Formula & Symmetry & Functional & Width of hyperbolic range [eV] & Mean interband ε2 from 800 to 2500 nm \\
\hline
Pd3InSb2 & Cmcm & r2SCAN meta-GGA & 0.00 & 43 \\
La3In & P63/mmc & r2SCAN meta-GGA & 0.00 & 42 \\
SrAg12 & I4/mmm & r2SCAN meta-GGA & 0.00 & 40 \\
Hf5Fe3 & P4/mmm & r2SCAN meta-GGA & 0.00 & 33 \\
La2IrZn2 & C2/m & r2SCAN meta-GGA & 0.00 & 40 \\
Rh4PdGa3 & P4/mmm & r2SCAN meta-GGA & 0.00 & 36 \\
LaNi3Ga2 & P6/mmm & r2SCAN meta-GGA & 0.00 & 34 \\
Y2Cu2In & P4/mbm & r2SCAN meta-GGA & 0.00 & 30 \\